Calculated properties

At the r²SCAN level, La2Co3Ni (R-3m) shows a convex hull distance ΔE_hull of 63 meV per atom, an atomisation energy per atom of 4.50 eV/atom, a total DOS at the Fermi energy of 0.57 per eV per atom, a Sommerfeld constant without mass enhancement of 8.10 mJ/(mol K²) and a density of 8.45 g cm⁻³.